Computed values

ordered Ga₀.₅Al₀.₅N in P3m1, Pm on the Ga site (Pm_Ga) by r2SCAN with HSE06 band edges (remark: 4f levels left out) => E(+1/0) - E_VBM 0.30 eV, E_CBM - E(+1/0) 3.91 eV
orthorhombic BiTaO₄, H interstitial defect (Hᵢ) by HSE06 => E(+1/-1) - E_VBM 3.64 eV, E_CBM - E(+1/-1) 0.81 eV
CuGePS in R3m, vacant Ge site (Vac_Ge) by r2SCAN with HSE06 band edges => E(0/-1) - E_VBM 0.05 eV, E_CBM - E(0/-1) 0.59 eV, E(-1/-2) - E_VBM 0.19 eV, E_CBM - E(-1/-2) 0.45 eV
LiSi₂N₃ in Cmc2₁, N self-interstitial (Nᵢ) by r2SCAN with HSE06 band edges => E(+2/+1) - E_VBM 0.92 eV, E_CBM - E(+2/+1) 5.59 eV, E(+1/0) - E_VBM 2.68 eV, E_CBM - E(+1/0) 3.83 eV, E(0/-1) - E_VBM 2.85 eV, E_CBM - E(0/-1) 3.65 eV
Sr₄Hf₃SnO₁₂ in P1̄, Sb on the Sn site (Sb_Sn) by HSE06 => E(+1/-1) - E_VBM 4.31 eV, E_CBM - E(+1/-1) 1.62 eV
SiSe₂ in I4̄2d, Si self-interstitial (Siᵢ) by r2SCAN+rVV10 with HSE06 band edges => E(+2/0) - E_VBM 1.39 eV, E_CBM - E(+2/0) 1.89 eV, E(0/-1) - E_VBM 1.76 eV, E_CBM - E(0/-1) 1.52 eV, E(-1/-2) - E_VBM 2.36 eV, E_CBM - E(-1/-2) 0.92 eV
Li3AlF6 in Pna21, interstitial F by r2SCAN with HSE06 band edges => E(+1/0) - E_VBM 1.51 eV, E_CBM - E(+1/0) 9.18 eV, E(0/-1) - E_VBM 2.94 eV, E_CBM - E(0/-1) 7.76 eV
alpha-quartz GeO₂, vacant O site (Vac_O) by r2SCAN (remark: at or just beyond a band edge in HSE06) => E(0/-1) - E_VBM 4.67 eV
CsHoZnTe₃ in Cmcm, Mg on the Ho site (Mg_Ho) by HSE06 (remark: further charges may be stable; 4f levels left out) => E(+1/-1) - E_VBM 0.15 eV, E_CBM - E(+1/-1) 1.92 eV
orthorhombic Sb₂Se₃ in Pnma, In on the Sb site (In_Sb), Wyck. 4c, x/a = 0.36, y/b = 0.25, z/c = 0.96 by r2SCAN+rVV10 with HSE06 band edges (remark: further charges may be stable) => E(0/-2) - E_VBM 1.17 eV, E_CBM - E(0/-2) 0.24 eV
α-Al₂O₃, S on the O site (S_O) by r2SCAN with HSE06 band edges (remark: further charges may be stable) => E(+4/+2) - E_VBM 1.16 eV, E_CBM - E(+4/+2) 6.93 eV, E(+2/+1) - E_VBM 1.66 eV, E_CBM - E(+2/+1) 6.44 eV, E(+1/0) - E_VBM 2.00 eV, E_CBM - E(+1/0) 6.09 eV
CaZnO₂ in Pna2₁, vacant Ca site (Vac_Ca) by HSE06 => E(-1/-2) - E_VBM 1.38 eV, E_CBM - E(-1/-2) 2.46 eV
Cd2SeS in P-4m2, Cd vacancy by HSE06 (remark: further charges may be stable) => E(+2/0) - E_VBM 0.51 eV, E_CBM - E(+2/0) 1.25 eV, E(0/-2) - E_VBM 0.96 eV, E_CBM - E(0/-2) 0.80 eV
double perovskite Ba₂MgMoO₆, K on the Ba site (K_Ba) by HSE06 => E(+1/0) - E_VBM 0.60 eV, E_CBM - E(+1/0) 2.86 eV, E(0/-1) - E_VBM 0.64 eV, E_CBM - E(0/-1) 2.82 eV
Hf₃O₃N₂ in Cmcm, vacant O site (Vac_O), 8f (0, 0.04, 0.12) by r2SCAN with HSE06 band edges (remark: further charges may be stable) => E(0/-1) - E_VBM 4.21 eV, E(-1/-2) - E_VBM 4.52 eV
AcSF in P4/nmm, Ce on Ac's site by HSE06 => E(+1/0) - E_VBM 0.10 eV, E_CBM - E(+1/0) 2.82 eV